Computed values

formula	symmetry	experimental value	theory	remark	ΔHf [eV atom⁻¹]
NiTiSi	No. 12	-	SevenNet-0 (machine-learned potential)	-	-0.8
Mg2Ba3	No. 123	-	r2SCAN	-	0.0
Pu3AgCs2O12	No. 166	-	r²SCAN+U	-	-2.1
Hf2Sb	I4/mmm	-	HSE06	doubtful: it includes the strain energy of another functional's geometry	-0.5
K2O2Cl	No. 139	-	r2SCAN	-	-1.4
Ga3K3S3Te2Se	No. 157	-	rVV10	-	-0.2
UCeNa2Cl8	No. 10	-	r²SCAN+U	-	-2.3
alpha-MgH2	-	formation enthalpy -75.3 kJ/mol (rutile)	vdW-DF-cx	-	-0.2
VCu4O4	No. 12	-	r²SCAN+U	-	-1.1
Na6Si3OS8	No. 14	-	r2SCAN	-	-1.4
orthorhombic ZnGeN2	-	-	RPBE	-	0.0
RhCu3Tl2F12	No. 12	-	r2SCAN	-	-1.9